Computed values

We ran HSE06+D3 on BiRhS [P2_13, cubic] and found that its calculated min. direct gap is 1.37 eV, its calculated density is 10.30 g/cm³ and its formation energy with respect to competing phases is -96 meV/atom. When BiRhS (P213) is measured, the density is 9.88 g/cm³ (pyrite-type derivative, 298 K, X-ray density). We ran HSE on C4H2Cl2N4O2 [C2/c] and found that its calculated min. direct gap is 3.57 eV and its calculated E_g (with SOC) is 3.50 eV.